Ca3Al3NbSi2O14 in P321, Mg on Al's site; r2SCAN with HSE06 band edges; unpaired electrons (charge +3): 0.00; unpaired electrons (charge 0): 1; unpaired electrons (charge -1): 0.00
Pt₃NiSc₄ in No. 47; r²SCAN; interband ε2 (0.5 eV): 24; interband ε2 (0.75 eV): 13; interband ε2 (1 eV): 13; interband ε2 (1.25 eV): 7.6; interband ε2 (1.5 eV): 7.0; interband ε2 (2 eV): 7.2
Al (111)/ML MoSe₂; r2SCAN+rVV10; unrelaxed work of separation: 0.416 J/m²; spacing: 3.153 Å; work function of the contact: 4.045 eV
Ga₉Tl₃O₂S₁₃ in No. 174; r²SCAN; powder d: 5.11 pm/V; largest d with pump and harmonic polarised alike: 7.41 pm/V; Miller ratio: 0.057 pm/V